Zn₂HgCdS₄ (space group Pm) (on the lattice of CdHgZn2Se4) was studied in GW (G0W0@PBEsol), where its calculated Eg equals 1.29 eV.
A Mg substitutional on Hf next to an Y substitutional on Hf in HfO₂ (space group Pca2₁) was studied in DFT-r2SCAN, where its acceptor ionization energy (0/−) equals 0.25 eV and its ε(−/3−) − Ev equals 0.76 eV.
Zr3S4Te2 (space group P3m1) (-2% biaxial strain in the (0001) plane) was studied in optB88-vdW, where its density of states within about 0.2 eV of the Fermi energy equals 0.271 states/eV per atom.
VSrO₃ (space group P2₁/m) (at 300 K) was studied in r2SCAN+U, where its median free path of the heat carriers equals 31 nm, its median speed of heat-carrying phonons equals 3.0 km/s and its median relaxation time of heat-carrying phonons equals 8.7 ps.